- PtRh2Zn (Cmmm): DFT-PBEsol electronic DOS in a window of about ±0.2 eV centered on the Fermi energy 0.897 states/eV per atom, mean Fermi velocity ⟨v_F⟩ 4.367 10⁵ m/s
- Hf2TiSe3Te3 (Cm): r²SCAN+rVV10 electronic DOS in a window of about ±0.2 eV centered on the Fermi energy 0.186 states/eV per atom
- LaRh2PtB (P4/mmm), on the lattice of YRh2PtB: DFT-PBEsol electronic DOS in a window of about ±0.2 eV centered on the Fermi energy 0.163 states/eV per atom
- gamma′-TaCo3, (3 1 1) surface plane, 6.5 Å film: optB88-vdW electronic DOS in a window of about ±0.2 eV centered on the Fermi energy 1.157 states/eV per atom, electron spin polarization in an energy window around E_F -48.90 %, largest local spin magnetic moment μ_spin 1.413 μB
- AlSnS2 (R-3m), (11-20) surface plane, 5.2 Å film: DFT-PBEsol electronic DOS in a window of about ±0.2 eV centered on the Fermi energy 0.401 states/eV per atom
- Ba3Sr2Ca (Cmmm), (1 0 0) surface plane, 13.3 Å film: DFT-r2SCAN (remark: doubtful) electronic DOS in a window of about ±0.2 eV centered on the Fermi energy 1.287 states/eV per atom
- Sr2Ir2GaSi (P4mm): DFT-r2SCAN electronic DOS in a window of about ±0.2 eV centered on the Fermi energy 0.483 states/eV per atom, Drude plasma energy ħω_p averaged over directions 3.206 eV, in-plane Drude plasma frequency 3.146 eV, intraband plasma frequency ω_p (E ∥ c) 3.322 eV, product of resistivity and electron mean free path, averaged over directions 21.94 10⁻¹⁶ Ω m², in-plane ρλ product 22.34 10⁻¹⁶ Ω m²
- Ni2AgCu5 (C2/m), +3% uniaxial strain along [001], other dimensions held: DFT-r2SCAN electronic DOS in a window of about ±0.2 eV centered on the Fermi energy 0.485 states/eV per atom, electron spin polarization in an energy window around E_F -27.64 %, largest local spin magnetic moment μ_spin 0.461 μB, E_strain 8.304 meV per atom, σ (uniaxial, tension positive) 7.049 GPa
- La4Mg3Ga (R-3m), at 2 GPa: DFT-r2SCAN electronic DOS in a window of about ±0.2 eV centered on the Fermi energy 0.975 states/eV per atom
- InGa3P2Sb2 (P3m1), +3% biaxial strain in the (0001) plane, other dimensions held: DFT-PBEsol electronic DOS in a window of about ±0.2 eV centered on the Fermi energy 0.054 states/eV per atom, E_strain 19.78 meV per atom, average in-plane stress (tensile positive) 3.847 GPa
- InGaAl2N3As (Pm): OFR2 electronic DOS in a window of about ±0.2 eV centered on the Fermi energy 0.106 states/eV per atom
- CaLi (Pm-3m): DFT-HSE06 electronic DOS in a window of about ±0.2 eV centered on the Fermi energy 0.730 states/eV per atom, mean Fermi velocity ⟨v_F⟩ 6.965 10⁵ m/s, arithmetic mean of the Voigt and Reuss shear moduli 9.18 GPa, Hill Young's modulus E_H 23.18 GPa, C11 25.95 GPa, C12 11.39 GPa
- ScCoF6 (R-3): DFT-PBEsol (remark: doubtful: the average over energy may be far from the value at the Fermi level itself, and can even change the other way) electronic DOS in a window of about ±0.2 eV centered on the Fermi energy 0.845 states/eV per atom
- Y2Cu2In (P4/mbm), +1.6% uniaxial strain along [110]: optB88-vdW electronic DOS in a window of about ±0.2 eV centered on the Fermi energy 0.797 states/eV per atom
- MnCoPt2Ni2 (P2/m): BLYP electronic DOS in a window of about ±0.2 eV centered on the Fermi energy 1.171 states/eV per atom, electron spin polarization in an energy window around E_F 0.06 %, largest local spin magnetic moment μ_spin 3.191 μB
- Ta3W4Ti (Pmm2): HSEsol electronic DOS in a window of about ±0.2 eV centered on the Fermi energy 0.707 states/eV per atom
- Mn3N (P6_322): DFT-r2SCAN (remark: not the ground state) electronic DOS in a window of about ±0.2 eV centered on the Fermi energy 0.379 states/eV per atom, electron spin polarization in an energy window around E_F 10.40 %, largest local spin magnetic moment μ_spin 2.998 μB
- BaAg2Si2 (I4/mmm): r²SCAN+SOC electronic DOS in a window of about ±0.2 eV centered on the Fermi energy 0.352 states/eV per atom
- La8AgSn2 (C2/m), (010) surface, 8.0 Å film: DFT-HSE06 electronic DOS in a window of about ±0.2 eV centered on the Fermi energy 0.921 states/eV per atom
- In3GaP2Bi2 (Amm2), on the lattice of In3GaP2Sb2: MVS electronic DOS in a window of about ±0.2 eV centered on the Fermi energy 0.015 states/eV per atom
- Mg4Pd3In (P4/mmm), +1.2% uniaxial strain along [001]: HLE17 electronic DOS in a window of about ±0.2 eV centered on the Fermi energy 0.305 states/eV per atom
- CaAlBr6 (Fm-3m): r²SCAN-L electronic DOS in a window of about ±0.2 eV centered on the Fermi energy 0.989 states/eV per atom
- YCu4Zn2 (I4/mmm), +1.5% biaxial strain in the (001) plane: BLYP electronic DOS in a window of about ±0.2 eV centered on the Fermi energy 0.458 states/eV per atom
- Ta2W2VC5 (I4/mmm), (1 1 0) surface plane, 4.4 Å film: HISS electronic DOS in a window of about ±0.2 eV centered on the Fermi energy 0.362 states/eV per atom
- Ir3Ni (Pmmm), (1 1 0) surface plane, 6.5 Å film: DFT-r2SCAN electronic DOS in a window of about ±0.2 eV centered on the Fermi energy 1.431 states/eV per atom
- BaMgAg2Si (I-4m2): DFT-PBEsol electronic DOS in a window of about ±0.2 eV centered on the Fermi energy 0.416 states/eV per atom, arithmetic mean of the Voigt and Reuss shear moduli 18.82 GPa, Hill Young's modulus E_H 50.80 GPa, C11 97.52 GPa, C12 28.15 GPa, C13 46.25 GPa
- IrPt (Pm-3m): WC electronic DOS in a window of about ±0.2 eV centered on the Fermi energy 1.524 states/eV per atom, mean Fermi velocity ⟨v_F⟩ 3.437 10⁵ m/s
- Mg4PtPdGe2 (P-6m2), (11-20) surface, 6.6 Å film: MS-B86bl electronic DOS in a window of about ±0.2 eV centered on the Fermi energy 0.445 states/eV per atom
- C49 hafnium digermanide, +3% uniaxial strain along [100], other dimensions held: DFT-PBEsol electronic DOS in a window of about ±0.2 eV centered on the Fermi energy 0.279 states/eV per atom, E_strain 9.368 meV per atom, σ (uniaxial, tension positive) 5.846 GPa
- Nb2TiNi (P4mm): DFT-r2SCAN electronic DOS in a window of about ±0.2 eV centered on the Fermi energy 0.746 states/eV per atom, Drude plasma energy ħω_p averaged over directions 2.896 eV, in-plane Drude plasma frequency 3.189 eV, intraband plasma frequency ω_p (E ∥ c) 2.198 eV, product of resistivity and electron mean free path, averaged over directions 18.67 10⁻¹⁶ Ω m², in-plane ρλ product 15.74 10⁻¹⁶ Ω m²
- ScPd2ZnGa2 (P-3m1): DFT-PBEsol electronic DOS in a window of about ±0.2 eV centered on the Fermi energy 0.525 states/eV per atom
- W2TiC2Si (Amm2): optPBE-vdW electronic DOS in a window of about ±0.2 eV centered on the Fermi energy 0.699 states/eV per atom